- Ru3Sn7 (Im-3m), Ru(3d) photoemission peak, reference: ruthenium, in space group 194: r2SCAN meta-GGA binding energy below the Fermi energy 278.94 eV, ΔBE -1.06 eV, initial-state contribution to the binding energy shift -1.33 eV, final-state relaxation component of ΔBE 0.27 eV
- cubic Laves phase ZrW2, W(4f7/2) photoemission peak: HSE06 hybrid DFT binding energy below the Fermi energy 30.53 eV
- marcasite-type chromium diantimonide, Cr(2p) photoemission peak, reference: chromium, in space group 229: r2SCAN meta-GGA binding energy below the Fermi energy 573.18 eV, ΔBE -1.08 eV, initial-state contribution to the binding energy shift -1.42 eV, final-state relaxation component of ΔBE 0.34 eV
- ordered TiGe0.25Si1.75 (P-1), Ge(3d5/2) photoemission peak: HSE06 hybrid DFT binding energy below the Fermi energy 29.26 eV
- YPd (Cmcm), Y(3d) photoemission peak, reference: yttrium, in space group 194: r2SCAN meta-GGA binding energy below the Fermi energy 156.17 eV, ΔBE 0.37 eV, initial-state contribution to the binding energy shift 0.08 eV, final-state relaxation component of ΔBE 0.29 eV
- fluorite-type gold dialuminide, Al(2p3/2) photoemission peak: HSE06 hybrid DFT binding energy below the Fermi energy 73.10 eV
- anti-ThCr2Si2-type La2BiO2, Bi(4f7/2) photoemission peak: HSE06 hybrid DFT binding energy below the Fermi energy 154.48 eV